Simulation summary

half-Heusler MgPtSb (F-43m) | r2SCAN | phonon-limited resistivity at 300 K: 12 μΩ cm
tetragonal MoRhPt (I4mm) | PBEsol | phonon-limited resistivity at 300 K: 10 μΩ cm
AlB2-type TaB2 | r2SCAN | phonon-limited resistivity at 300 K: 12 μΩ cm; vs experimental value: resistivity = 32.5 μΩ cm (300 K)
Mo3B (Cmcm) | r2SCAN | phonon-limited resistivity at 300 K: 48 μΩ cm
YPdZnGe2 (I-4m2), on the lattice of YPdZnSi2 | r2SCAN | phonon-limited resistivity at 300 K: 15 μΩ cm
tetragonal RuRh2Zn (I-4m2) | PBEsol | phonon-limited resistivity at 300 K: 16 μΩ cm
orthorhombic ErCoC2 (Amm2) | r2SCAN | phonon-limited resistivity at 300 K: 53 μΩ cm
hexagonal Zr4GaSnC2 (P-6m2) | r2SCAN | phonon-limited resistivity at 300 K: 21 μΩ cm